Computed values

TiTaC2 in P4/mmm was studied in the bands' velocities (r²SCAN, with PBEsol's spin-orbit correction), where its plasma energy in r2SCAN, with any correction for spin-orbit coupling equals 6.35 eV. Within r2SCAN, A-site-ordered perovskite CaCu3V4O12 is found to have a bulk modulus of 237 GPa. BaAuInGa2 in Imm2 was studied in r2SCAN (remark: metallic, and in good metals electrons carry most of the heat), where its electronic thermal conductivity by Wiedemann Franz at 300 K equals 34 W/(m K), its bulk over shear modulus equals 2.05, its longitudinal sound speed equals 3.47 km/s, its transverse sound speed equals 1.89 km/s, its mean sound speed equals 2.11 km/s, its Debye temperature equals 216 K and its minimum lattice thermal conductivity equals 0.48 W/(m K). Within PET-OMAD-S+D3(BJ) (machine-learned potential), SrCaBi4O8 in Cm (biaxially strained by +2.4% in the (100) plane) is found to have a lowest optical phonon at the zone centre (negative if imaginary) of 29.33 cm⁻¹. La3WO6(BO3) in P63 was studied in r2SCAN, where its strongest Raman line equals 800 cm-1, its strongest Raman line percent of area equals 19, its strongest Raman line efficiency equals 130 ×10⁻⁹ per cm per sr, its total Raman efficiency equals 680 ×10⁻⁹ per cm per sr and its mean electronic permittivity equals 4.21. LaZn13 in Fm-3c was studied in r2SCAN, where its electrons per atom (filled shells, La 5d) equals 3.1, its band centre from the Fermi level (filled shells, La 5d) equals -2.42 eV, its electrons per atom (filled shells, La 4f) equals 0.2, its band centre from the Fermi level (filled shells, La 4f) equals -1.84 eV, its electrons per atom (filled shells, Zn 3d) equals 10 and its band centre from the Fermi level (filled shells, Zn 3d) equals -8.08 eV. Within r2SCAN, Sc3AlO6 in Cmc21 (temp. 300 K) is found to have a lattice thermal conductivity (a) of 4.7 W/(m K), a lattice thermal conductivity (b) of 3.3 W/(m K) and a lattice thermal conductivity (c) of 5.9 W/(m K). Within r2SCAN, Y6Mg23Se in Fm-3m is found to have a computed band gap of 0.00 eV. Sc2ZrCo3 in P-3m1 was studied in r²SCAN + SOC, where its orbital moments (spins along c, Zr) equals -0.007 μB. Within r2SCAN, Ca3AgGa2 in Cmmm is found to have a plasma frequency of 5.50 eV, a rms Fermi velocity of 7.36 ×10⁵ m/s, a resistivity times mean free path of 12.9 ×10⁻¹⁶ Ω m², a lowest plasma frequency of 5.33 eV, a highest plasma frequency of 5.69 eV and a resistivity times mean free path along best axis of 11.4 ×10⁻¹⁶ Ω m². Within r²SCAN+rVV10, SrCaSn(100) on top of CaIn2P2(0001) is found to have a work of separation of 1.29 J/m², a shortest distance across of 2.81 Å and an interface dipole of -2.39 eV. Within r2SCAN, V2Fe2PtNi3 in I4mm is found to have an energy of formation of -0.22 eV per atom.